Simulation summary

Crystal & Symmetry & Functional & D(EF) [per eV per atom] \\
\hline
Ba2AgIn3Ge4 & P-4m2 & r2SCAN & 0.34 \\